Calculated properties

Within PBEsol, NiAs-type platinum monobismuthide is found to have a unit cell volume (4 atoms) of 90.45 Å³.

ilmenite-type ZnGeO3 (space group R-3) was studied in r²SCAN, where its unit-cell volume (hexagonal axes, 30 atoms) equals 295.9 Å³.

Within MS2, Li3Ga (space group Fm-3m) is found to have a unit cell volume of 250.9 Å³ and a number of atoms in the cell of 16.

TcIr (space group P-6m2) was studied in r²SCAN, where its unit cell volume (2 atoms) equals 28.18 Å³ and its volume per atom equals 14.09 Å³.